Calculated properties

According to Boltzmann equation in the hybrid HSE06, RuLaCa2O6 in P2_1 (temperature: 300) has a mean fractional phonon linewidth ⟨Γ/ω⟩ at T = 300 K from HSE06 of 3.3 % and a relative coherence contribution to the lattice thermal conductivity at 300 K (BTE, HSE06) of 23.03 %.